Computed values

Q: What does GGA-PBE give for ThCr2Si2-type As2BaNi2?
A: The magnetic moment per formula unit is 0.00 μB.

Task: estimate the r²SCAN+U result for Fe2O3 (space group C2/m).
Answer: magnetic moment per formula unit 0.00 μB

Q: What does r²SCAN+U give for CoO4Pt (space group P21/c, #14)?
A: The magnetic moment per formula unit is 1.00 μB.

Q: What does r²SCAN+rVV10 give for TlCu2Te3 (space group Cc)?
A: The magnetic moment per formula unit is 0.00 μB.

Q: What does r²SCAN give for CoFeNi5Pd4 (space group Cm, #8) (remark: another spin order may be lower)?
A: The magnetic moment per formula unit is 10.13 μB.

Task: estimate the rMS-RPBEl result for AsMn3 (space group P6322, #182) (remark: not the ground state; doubtful: the cells may be in different spin or electronic states, so their differences needn't come from the stated change).
Answer: magnetic moment per formula unit 6.18 μB

Task: estimate the r²SCAN result for RhGe (space group Pnma).
Answer: magnetic moment per formula unit 0.00 μB

Task: estimate the r²SCAN+rVV10 result for CdRb2SiTe4 (space group C2, #5).
Answer: magnetic moment per formula unit 0.00 μB